Calculated properties

Within r2SCAN shifted to the HSE06 gap, Yb2CuGe4O12 (space group P-1) is found to have a refractive index n (λ → ∞) of 1.71, an electronic contribution to the dielectric constant of 2.94, a n at 589 nm of 1.73, a birefringence Δn at long wavelengths of 0.062, a refractive-index anisotropy at 589 nm of 0.066 and an Abbe number of 62.
Cs2K3NpS6 (space group C2/m) was studied in r2SCAN+rVV10, where its formation energy per atom equals -1.30 eV per atom.
MoSi2-type Au₂Al (+3% biaxial strain parallel to (110)) was studied in r2SCAN, where its lowest Γ-point phonon frequency excluding acoustic modes (imaginary reported as negative) equals 54.67 cm^-1.
Within r2SCAN, LaIr₂Ge₂ (space group I4/mmm, No. 139) is found to have an ε2^inter(3 eV) of 15 and an ε2^inter(5 eV) of 9.6.